Simulation summary

crystal & space group & method & sliding barrier ΔE_slide [meV/Å^2] & interlayer sliding barrier (at the harder gap if there are two) [meV/Å^2] \\
\hline
Nb3Se2 & I4/mmm & vdW-DF3-opt2 & 5.48 & 5.48 \\
SnSe3 & P21/m, No. 11 & optB86b-vdW & 28.27 & 28.27 \\
2H-VSe2 & - & r2SCAN+rVV10 & 1.45 & 1.45 \\